With r2SCAN+rVV10, we obtain for dolomite-type SrSn(BO₃)₂ a change of the mean refractive index with pressure of 1.29 10⁻³ per GPa, a largest stress-optic coefficient of 5 per TPa, a largest acousto-optic figure of merit for longitudinal sound of 0.41 10⁻¹⁵ s³/kg and a largest Brillouin figure n⁷p²/ρv of 23.4 10⁻⁹ m² s/kg. Calculations on Ag₅PS₄Cl₂ (space group Amm2, orthorhombic) with r2SCAN+rVV10 yield a change of the mean refractive index with pressure of 18.24 10⁻³ per GPa, a largest acousto-optic figure of merit for longitudinal sound of 34.6 10⁻¹⁵ s³/kg and a largest Brillouin figure n⁷p²/ρv of 931.2 10⁻⁹ m² s/kg. With r2SCAN+rVV10, we obtain for KCaI₃ (potassium calcium iodide) (space group Cmcm, orthorhombic) a change of the mean refractive index with pressure of 33.51 10⁻³ per GPa, a largest stress-optic coefficient of 9.2 per TPa, a largest acousto-optic figure of merit for longitudinal sound of 37.39 10⁻¹⁵ s³/kg and a largest Brillouin figure n⁷p²/ρv of 352 10⁻⁹ m² s/kg. Calculations on Na₃AuS₂ (space group R-3c, rhombohedral) with r2SCAN+rVV10 yield a change of the mean refractive index with pressure of 14.15 10⁻³ per GPa, a largest stress-optic coefficient of 17.37 per TPa, a largest acousto-optic figure of merit for longitudinal sound of 8.10 10⁻¹⁵ s³/kg and a largest Brillouin figure n⁷p²/ρv of 590.3 10⁻⁹ m² s/kg. Calculations on cristobalite silica (space group P4₁2₁2, tetragonal) with r2SCAN+rVV10 yield a change of the mean refractive index with pressure of 25.02 10⁻³ per GPa, a largest stress-optic coefficient of 4.9 per TPa, a largest acousto-optic figure of merit for longitudinal sound of 4.95 10⁻¹⁵ s³/kg and a largest Brillouin figure n⁷p²/ρv of 143.9 10⁻⁹ m² s/kg. Calculations on TlIO₃ (thallium(I) iodate) (space group R3m, rhombohedral) with r2SCAN+rVV10 yield a change of the mean refractive index with pressure of 40.58 10⁻³ per GPa, a largest stress-optic coefficient of 35.6 per TPa, a largest acousto-optic figure of merit for longitudinal sound of 87.78 10⁻¹⁵ s³/kg and a largest Brillouin figure n⁷p²/ρv of 1159.5 10⁻⁹ m² s/kg. Calculations on KLaTe₂ (space group R-3m, rhombohedral) with r2SCAN+rVV10 yield a change of the mean refractive index with pressure of 29.41 10⁻³ per GPa, a largest stress-optic coefficient of 16.1 per TPa, a largest acousto-optic figure of merit for longitudinal sound of 31.76 10⁻¹⁵ s³/kg and a largest Brillouin figure n⁷p²/ρv of 641.5 10⁻⁹ m² s/kg. Calculations on AgCu₂TaS₄ (space group P-42m, tetragonal) with r2SCAN yield a change of the mean refractive index with pressure of 31.06 10⁻³ per GPa, a largest stress-optic coefficient of 35.9 per TPa and a largest acousto-optic figure of merit for longitudinal sound of 41.53 10⁻¹⁵ s³/kg. Calculations on LiCaN (space group Pnma, orthorhombic) with r2SCAN yield a change of the mean refractive index with pressure of -4.06 10⁻³ per GPa, a largest stress-optic coefficient of 18.41 per TPa, a largest acousto-optic figure of merit for longitudinal sound of 4.95 10⁻¹⁵ s³/kg and a largest Brillouin figure n⁷p²/ρv of 612 10⁻⁹ m² s/kg. With r2SCAN+rVV10, we obtain for AgPO₃ (silver metaphosphate) (space group P2₁/c, monoclinic) a change of the mean refractive index with pressure of 13.71 10⁻³ per GPa, a largest stress-optic coefficient of 9.2 per TPa, a largest acousto-optic figure of merit for longitudinal sound of 10.39 10⁻¹⁵ s³/kg and a largest Brillouin figure n⁷p²/ρv of 198 10⁻⁹ m² s/kg. With r2SCAN+rVV10, we obtain for Tl2SnCl6 (space group Fm-3m) a change of the mean refractive index with pressure of 42.26 10⁻³ per GPa, a largest stress-optic coefficient of 18.77 per TPa, a largest acousto-optic figure of merit for longitudinal sound of 57.65 10⁻¹⁵ s³/kg and a largest Brillouin figure n⁷p²/ρv of 530 10⁻⁹ m² s/kg. Calculations on TlTaCl₆ (space group R-3, rhombohedral) with r2SCAN+rVV10 yield a change of the mean refractive index with pressure of 62.33 10⁻³ per GPa, a largest stress-optic coefficient of 65.44 per TPa, a largest acousto-optic figure of merit for longitudinal sound of 190.6 10⁻¹⁵ s³/kg and a largest Brillouin figure n⁷p²/ρv of 762.4 10⁻⁹ m² s/kg. With r2SCAN+rVV10, we obtain for Ba₂NiH₆ (space group C2/m, monoclinic) a change of the mean refractive index with pressure of 25.78 10⁻³ per GPa, a largest acousto-optic figure of merit for longitudinal sound of 43.95 10⁻¹⁵ s³/kg and a largest Brillouin figure n⁷p²/ρv of 990.7 10⁻⁹ m² s/kg. Calculations on CsMgSb (space group P4/nmm, tetragonal) with r2SCAN+rVV10 yield a change of the mean refractive index with pressure of 17.08 10⁻³ per GPa, a largest stress-optic coefficient of 28.71 per TPa, a largest acousto-optic figure of merit for longitudinal sound of 34.3 10⁻¹⁵ s³/kg and a largest Brillouin figure n⁷p²/ρv of 505.2 10⁻⁹ m² s/kg. Calculations on BiPO₄ (bismuth phosphate) (space group I4₁/amd, tetragonal) with r2SCAN+rVV10 yield a change of the mean refractive index with pressure of -0.29 10⁻³ per GPa, a largest stress-optic coefficient of 73.6 per TPa, a largest acousto-optic figure of merit for longitudinal sound of 1.47 10⁻¹⁵ s³/kg and a largest Brillouin figure n⁷p²/ρv of 60.8 10⁻⁹ m² s/kg. Calculations on SrMgPF (space group P4/nmm, tetragonal) with r2SCAN yield a change of the mean refractive index with pressure of 1.60 10⁻³ per GPa, a largest stress-optic coefficient of 10 per TPa and a largest acousto-optic figure of merit for longitudinal sound of 2.13 10⁻¹⁵ s³/kg. Calculations on KMgSb (space group P4/nmm, tetragonal) with r2SCAN+rVV10 yield a change of the mean refractive index with pressure of -4.25 10⁻³ per GPa, a largest stress-optic coefficient of 30.71 per TPa, a largest acousto-optic figure of merit for longitudinal sound of 18.7 10⁻¹⁵ s³/kg and a largest Brillouin figure n⁷p²/ρv of 71.0 10⁻⁹ m² s/kg. Calculations on rock-salt AgCl (space group Fm-3m) with r2SCAN+rVV10 yield a change of the mean refractive index with pressure of 12.97 10⁻³ per GPa, a largest stress-optic coefficient of 81.41 per TPa and a largest acousto-optic figure of merit for longitudinal sound of 35.5 10⁻¹⁵ s³/kg. With r2SCAN+rVV10, we obtain for monoclinic lead phosphate a change of the mean refractive index with pressure of 19.23 10⁻³ per GPa, a largest stress-optic coefficient of 20.6 per TPa, a largest acousto-optic figure of merit for longitudinal sound of 30.35 10⁻¹⁵ s³/kg and a largest Brillouin figure n⁷p²/ρv of 402.5 10⁻⁹ m² s/kg. With r2SCAN+rVV10, we obtain for Cs₂ZnH₄ (space group Pnma, orthorhombic) a change of the mean refractive index with pressure of 32.10 10⁻³ per GPa, a largest stress-optic coefficient of 4.1 per TPa, a largest acousto-optic figure of merit for longitudinal sound of 21.87 10⁻¹⁵ s³/kg and a largest Brillouin figure n⁷p²/ρv of 218.8 10⁻⁹ m² s/kg. With r2SCAN+rVV10, we obtain for K₂ZrP₂ (space group Ibam, orthorhombic) a change of the mean refractive index with pressure of 23.97 10⁻³ per GPa, a largest stress-optic coefficient of 91.1 per TPa, a largest acousto-optic figure of merit for longitudinal sound of 62.42 10⁻¹⁵ s³/kg and a largest Brillouin figure n⁷p²/ρv of 2751.1 10⁻⁹ m² s/kg. With r2SCAN+rVV10, we obtain for Sr₂ZnH₆ (space group Fm-3m, cubic) a change of the mean refractive index with pressure of 11.32 10⁻³ per GPa, a largest stress-optic coefficient of 13.98 per TPa, a largest acousto-optic figure of merit for longitudinal sound of 6.61 10⁻¹⁵ s³/kg and a largest Brillouin figure n⁷p²/ρv of 378 10⁻⁹ m² s/kg. Calculations on SrHBr (strontium hydride bromide) (space group P4/nmm, tetragonal) with r2SCAN+rVV10 yield a change of the mean refractive index with pressure of 13.31 10⁻³ per GPa, a largest stress-optic coefficient of 3.05 per TPa and a largest acousto-optic figure of merit for longitudinal sound of 9.90 10⁻¹⁵ s³/kg. Calculations on BaHBr (barium hydride bromide) (space group P4/nmm, tetragonal) with r2SCAN yield a change of the mean refractive index with pressure of 17.86 10⁻³ per GPa, a largest stress-optic coefficient of 7.35 per TPa and a largest acousto-optic figure of merit for longitudinal sound of 14.9 10⁻¹⁵ s³/kg. With r2SCAN, we obtain for BaHI (barium hydride iodide) (space group P4/nmm, tetragonal) a change of the mean refractive index with pressure of 28.74 10⁻³ per GPa, a largest stress-optic coefficient of 10.12 per TPa and a largest acousto-optic figure of merit for longitudinal sound of 47.3 10⁻¹⁵ s³/kg. Calculations on Na₂ZnBr₄ (space group Pnma, orthorhombic) with r2SCAN+rVV10 yield a change of the mean refractive index with pressure of 27.54 10⁻³ per GPa, a largest stress-optic coefficient of 7.6 per TPa, a largest acousto-optic figure of merit for longitudinal sound of 23.64 10⁻¹⁵ s³/kg and a largest Brillouin figure n⁷p²/ρv of 194.6 10⁻⁹ m² s/kg. Calculations on Cs2TeO3 (space group P-3) with r2SCAN+rVV10 yield a change of the mean refractive index with pressure of 23.97 10⁻³ per GPa, a largest stress-optic coefficient of 10.3 per TPa, a largest acousto-optic figure of merit for longitudinal sound of 20.48 10⁻¹⁵ s³/kg and a largest Brillouin figure n⁷p²/ρv of 181.1 10⁻⁹ m² s/kg. With r2SCAN+rVV10, we obtain for RbGeBr3 (space group Pna21) a change of the mean refractive index with pressure of 137.63 10⁻³ per GPa, a largest stress-optic coefficient of 150.18 per TPa, a largest acousto-optic figure of merit for longitudinal sound of 700.29 10⁻¹⁵ s³/kg and a largest Brillouin figure n⁷p²/ρv of 6817 10⁻⁹ m² s/kg. With r2SCAN+rVV10, we obtain for Tl₄SiS₄ (space group Cc, monoclinic) a change of the mean refractive index with pressure of 94.45 10⁻³ per GPa, a largest stress-optic coefficient of 85.82 per TPa, a largest acousto-optic figure of merit for longitudinal sound of 452.4 10⁻¹⁵ s³/kg and a largest Brillouin figure n⁷p²/ρv of 3342.9 10⁻⁹ m² s/kg. With r2SCAN, we obtain for TlHCl2 (space group I4/mcm) a change of the mean refractive index with pressure of 46.22 10⁻³ per GPa, a largest stress-optic coefficient of 9.82 per TPa, a largest acousto-optic figure of merit for longitudinal sound of 79.99 10⁻¹⁵ s³/kg and a largest Brillouin figure n⁷p²/ρv of 673.2 10⁻⁹ m² s/kg.